Simulation summary

| compound | space group | case | method | remark | result |
|---|---|---|---|---|---|
| beta-Mn₃Al₉Si | - | at 300 K | DFT-r2SCAN | metallic, and in good metals electrons carry most of the heat; the lattice part leaves out scattering by electrons, so may be too high | lattice thermal conductivity κL 7.3 W/mK; phonon thermal conductivity of the isotopically pure crystal 7.3 W/mK; lattice thermal conductivity κL for 100 nm grains 5.3 W/mK; phonon thermal diffusivity 2.9 mm²/s; CV/V 2.54 MJ/(m³ K); heat-capacity-weighted phonon–phonon linewidth in per cent of frequency 0.72 |
| indium(III) sulfide | R3̄c | at 600 K | DFT-r2SCAN | - | lattice thermal conductivity along the a axis 1.8 W/mK; b-axis lattice thermal conductivity 1.8 W/mK; lattice thermal conductivity along the c axis 2.2 W/mK |